compound  space group  theory  remark  result
cubic Hf(SeO₃)₂  Pa3̄, cubic  r²SCAN+rVV10  -  volume of the conventional unit cell 588.6 Å³; number of formula units Z 4; volume per atom 16.35 Å³
monoclinic AuSbP₂F₁₂  P2₁/c, monoclinic  r²SCAN+rVV10  -  unit cell volume (Z = 2) 486.4 Å³
zinc-blende GaSb  F4̄3m, cubic  r²SCAN+rVV10  -  unit cell volume 227.8 Å³; number of atoms in the cell 8
monoclinic CoIn₂Si₂  C2/m, monoclinic  r2SCAN  -  unit cell volume 347.0 Å³; number of atoms in the cell 20
tetragonal SiS₂  I4̄2d, tetragonal  PBEsol+D3  doubtful: it relaxed to a cell whose proportions differ from the given one's by over 8%  unit-cell volume 247.2 Å³; number of atoms in the cell 12
orthorhombic NbRh₂  Cmcm, orthorhombic  r2SCAN  -  unit cell volume 179.9 Å³; number of atoms in the cell 12
orthorhombic FeCoPtNi  Pmm2, orthorhombic  PET-OMat-S (machine-learned potential)  -  unit cell volume 49.59 Å³; number of atoms in the cell 4; volume per atom 12.40 Å³
trigonal MgHf₂  P3̄m1, trigonal  r²SCAN+rVV10  -  unit cell volume (Z = 2) 134.0 Å³; volume per atom 22.33 Å³
orthorhombic WPN₃  Amm2, orthorhombic  PBEsol  -  unit cell volume 133.2 Å³; number of formula units Z 2; volume per atom 13.32 Å³
hexagonal HoPtSn  P6̄2m, hexagonal  r2SCAN  -  volume of the conventional unit cell 192.2 Å³; number of atoms in the cell 9
tetragonal AgYSn₂  P4/mmm, tetragonal  r²SCAN-L  -  volume of the conventional unit cell 94.73 Å³; number of formula units Z 1
hexagonal TbPt₃Be₂  P6/mmm, hexagonal  PBE  -  unit cell volume (6 atoms) 90.96 Å³